DFT results

Task: estimate the r2SCAN+rVV10 with HSE06 band edges result for cubic AlSb(110)/rhombohedral GeTe(11-20).
Answer: conduction-band edge of AlSb above that of GeTe 0.547 eV

Task: estimate the r2SCAN+rVV10 result for I-42d ZnSnP2(101) on I-42d CuInS2(101), fit 2 (remark: this method missed its lab check).
Answer: conduction-band edge of ZnSnP2 above that of CuInS2 0.96 eV